{"formula": "tetragonal GaCa₃N₃", "sg": "#123", "xc": "PBEsol", "unit cell volume [Å³]": 110.4, "number of formula units Z": 1}
{"formula": "trigonal HfZrS₃Se", "sg": "#156", "xc": "r²SCAN+rVV10", "unit cell volume [Å³]": 139.8, "number of atoms in the cell": 6, "volume per atom [Å³]": 23.30}
{"formula": "TiN", "xc": "RPBE+SOC", "unit cell volume (Z = 4) [Å³]": 78.08}
{"formula": "Ti2Ta2C3", "sg": "C2/m", "xc": "r2SCAN", "unit cell volume (Z = 2) [Å³]": 167.0}
{"formula": "tetragonal VTaO₄", "sg": "#109", "xc": "HSE06", "unit cell volume [Å³]": 265.0, "number of atoms in the cell": 24}
{"formula": "tetragonal CuMoV₂", "sg": "#129", "xc": "r2SCAN", "unit cell volume [Å³]": 107.5, "number of formula units Z": 2, "volume per atom [Å³]": 13.43}
{"formula": "cubic In₃MgAg₈La₄", "sg": "#221", "xc": "PBE", "unit cell volume (Z = 1) [Å³]": 382.1, "volume per atom [Å³]": 23.88}
{"formula": "orthorhombic Ni₂Sc₃Hf", "sg": "#42", "xc": "SevenNet-0 (machine-learned potential)", "unit cell volume (24 atoms) [Å³]": 454.7}
{"formula": "HfPtPd2", "sg": "P4/mmm", "xc": "vdW-DF2", "unit cell volume [Å³]": 70.20, "number of atoms in the cell": 4}
{"formula": "tetragonal MnCuKF₆", "sg": "#139", "xc": "r²SCAN+U", "unit cell volume [Å³]": 501.1, "number of formula units Z": 4}
{"formula": "orthorhombic Ag₂CaSr₅", "sg": "#71", "xc": "r2SCAN", "unit cell volume [Å³]": 691.8, "number of atoms in the cell": 16, "volume per atom [Å³]": 43.24}
{"formula": "cubic NbInBa₂O₆", "sg": "#225", "xc": "LAK", "unit cell volume [Å³]": 596.1, "number of formula units Z": 4}
{"formula": "3R-CuLaO₂", "xc": "r2SCAN", "unit cell volume (hexagonal axes) [Å³]": 217.0, "number of formula units Z": 3}
{"formula": "rhombohedral GaPtSrBa", "sg": "#160", "xc": "OFR2", "unit cell volume (hexagonal axes, 12 atoms) [Å³]": 420.7}
{"formula": "orthorhombic Pb₃SrBa₂O₉", "sg": "#65", "xc": "MACE-MPA-0 (machine-learned potential)", "unit cell volume (Z = 2) [Å³]": 486.7}
{"formula": "monoclinic ZnPd₈V₂", "sg": "#12", "xc": "r2SCAN", "unit cell volume (Z = 2) [Å³]": 320.5, "volume per atom [Å³]": 14.57}
{"formula": "monoclinic Zn₃CdSe₂Te₂", "sg": "#6", "xc": "Stillinger-Weber (force field)", "unit cell volume [Å³]": 214.1, "number of atoms in the cell": 8}
{"formula": "monoclinic PbMnSr₂Te₄", "sg": "#10", "xc": "optPBE-vdW", "unit cell volume (Z = 1) [Å³]": 275.1}
{"formula": "trigonal Al₂Ga₄P₃As₃", "sg": "#156", "xc": "GFN1-xTB (tight binding)", "unit cell volume (12 atoms) [Å³]": 271.5}
{"formula": "tetragonal Sc₂O", "sg": "#141", "xc": "r²SCAN+rVV10", "unit cell volume (Z = 4) [Å³]": 184.7}
{"formula": "monoclinic CrMnCl₆", "sg": "#5", "xc": "r²SCAN+U", "unit cell volume [Å³]": 387.5, "number of atoms in the cell": 16}
{"formula": "cubic InRu₂Ta", "sg": "#225", "xc": "LDA", "unit cell volume (16 atoms) [Å³]": 243.9, "volume per atom [Å³]": 15.24}
{"formula": "cubic MgSrRb₂H₆", "sg": "#225", "xc": "r2SCAN", "unit cell volume (40 atoms) [Å³]": 688.0, "volume per atom [Å³]": 17.20}
{"formula": "cubic AlRhLi₂", "sg": "#216", "xc": "PW91", "unit cell volume (Z = 4) [Å³]": 216.4}
{"formula": "tetragonal Ag₂Y", "sg": "#139", "xc": "LDA", "unit cell volume [Å³]": 118.6, "number of atoms in the cell": 6}
{"formula": "monoclinic Ni₃Mg₂Ag₄O₈", "sg": "#10", "xc": "r2SCAN", "unit cell volume [Å³]": 195.8, "number of atoms in the cell": 17}
{"formula": "monoclinic Sn₂Ge₂SeS₅", "sg": "#4", "xc": "rev-vdW-DF2", "unit cell volume [Å³]": 499.0, "number of formula units Z": 2, "volume per atom [Å³]": 24.95}
{"formula": "orthorhombic Pb₃Sn₂Se₂Te₃", "sg": "#44", "xc": "r2SCAN", "unit cell volume [Å³]": 635.6, "number of atoms in the cell": 20}
{"formula": "orthorhombic PbAlPdBa₅", "sg": "#69", "xc": "r2SCAN", "unit cell volume [Å³]": 2611, "number of atoms in the cell": 64}
{"formula": "monoclinic Hg₂Ag₄SiGeSe₄Te₄", "sg": "#5", "xc": "PBEsol", "unit cell volume (32 atoms) [Å³]": 902.8}
{"formula": "beta-KrF₂", "sg": "#136", "xc": "r2SCAN", "unit cell volume (Z = 2) [Å³]": 121.8, "volume per atom [Å³]": 20.30}
{"formula": "tetragonal NbRb₂SCl₅", "sg": "#107", "xc": "r²SCANh", "unit cell volume [Å³]": 515.7, "number of formula units Z": 2}